1. In2AlN3 (P-3m1): PBE unit cell volume (Z = 1) 68.66 Å³
2. corundum-type In2S3: PET-OMAD-S (machine-learned potential) unit cell volume (hexagonal axes) 659.5 Å³, number of atoms in the cell 30
3. CoSbTe (P213): r2SCAN unit cell volume 244.1 Å³, number of formula units Z 4
4. MoO3 (I-42d): r2SCAN unit cell volume (Z = 8) 542.4 Å³
5. VMn2Al (P42/mmc): PBE (remark: doubtful) unit cell volume (16 atoms) 197.1 Å³, volume per atom 12.32 Å³
6. Ta2TiMo9 (Immm): r2SCAN unit cell volume (24 atoms) 382.9 Å³
7. TiNb5N6 (P-62m): r²SCAN+D3(BJ) unit cell volume (12 atoms) 124.1 Å³, volume per atom 10.34 Å³
8. KYS2 (P-3m1): SCAN unit cell volume (Z = 1) 104.2 Å³
9. CeRh3B (Pm-3m): r2SCAN unit cell volume (5 atoms) 74.50 Å³
10. LiSr2AgH6 (P4/mmm): r2SCAN unit cell volume 118.7 Å³, number of formula units Z 1
11. Be2CuInTe4 (I-42m): SevenNet-l3i5 (machine-learned potential) unit cell volume (16 atoms) 436.7 Å³
12. W3Nb2MoRu3Ni3 (P-1): r²SCAN+rVV10 unit cell volume (Z = 1) 168.6 Å³